First-principles data

| compound | symmetry | method | conduction-band effective mass [m_0] |
|---|---|---|---|
| ordered Na0.5Li0.5MnF3 | R3 | r2SCAN+U | 0.58 |